| compound | symmetry | method | result |
|---|---|---|---|
| Ti3TaSi8 | C222, #21 | DFT-r2SCAN | unit cell volume (24 atoms) 337.5 Å³ |
| Al3Ni2Rh | P4/mmm, #123 | PET-OMat-S (machine-learned potential) | cell volume V (Z = 1) 75.36 Å³ |
| RhKF6 | R-3, #148 | PET-OMat-S (machine-learned potential) | unit cell volume (hexagonal axes, Z = 3) 381.0 Å³; volume per atom 15.87 Å³ |
| Pd7Pt5 | C2/m | DFT-r2SCAN | unit cell volume (Z = 2) 365.3 Å³ |
| Hf2CN | I41/amd, #141 | DFT-PBEsol | conventional cell volume (Z = 4) 189.3 Å³ |
| AuPd2Pt | P4/mmm, #123 | DFT-r2SCAN | unit cell volume (Z = 1) 62.41 Å³; volume per atom 15.60 Å³ |
| PtCs3F | Cmcm, #63 | DFT-r2SCAN | volume of the unit cell 703.0 Å³; number of formula units Z 4 |
| In6Sb5N | P31m, #157 | MACE-MPA-0 (machine-learned potential) | unit cell volume 377.2 Å³; number of atoms in the cell 12; volume per atom 31.43 Å³ |
| AuAgNa2Te2 | Pmmn, #59 | PET-OMat-S (machine-learned potential) | unit cell volume 331.2 Å³; number of formula units Z 2 |
| silicon carbide (SiC) | P-6m2, #187 | PET-OMAD-S (machine-learned potential) | cell volume 43.42 Å³; number of formula units Z 2; volume per atom 10.86 Å³ |
| Au2WTi5 | P-4m2, #115 | mBEEF | unit cell volume 127.9 Å³; number of atoms in the cell 8 |
| rock salt lead selenide | - | PET-MAD-S 1.6 (machine-learned potential) | conventional cell volume 236.8 Å³; number of formula units Z 4 |